When the 189Os Mössbauer spectrum of Sc3OsAl3Si2 in P-62m is calculated with DFT-r2SCAN, the osmium isomer shift δ_IS (rel. to Ir-189 source) is -0.50 mm/s.
When recoil-free γ-ray resonance absorption by osmium-189 in Rb2OsBr5Cl in No. 107 is calculated with r2SCAN+rVV10, the osmium isomer shift δ_IS (rel. to Ir-189 source) is 1.00 mm/s.
When the 189Os Mössbauer spectrum of Ca2HgOsO6 in R3 is calculated with DFT-r2SCAN, the osmium isomer shift δ_IS (rel. to Ir-189 source) is -1.09 mm/s.
We ran DFT-r2SCAN on the 189Os Mössbauer spectrum of Sc4OsCd3 in P4/mmm and found that its osmium isomer shift δ_IS (rel. to Ir-189 source) is -1.07 mm/s.
When recoil-free γ-ray resonance absorption by osmium-189 in RbOsHBr6 in No. 1 is calculated with r2SCAN+rVV10, the osmium isomer shift δ_IS (rel. to Ir-189 source) is 1.03 mm/s.